DFT results

Task: estimate the r2SCAN with independent particles and HSE06's gap result for Sc2RaO4 (Pnma, #62).
Answer: Abbe coefficient 37.4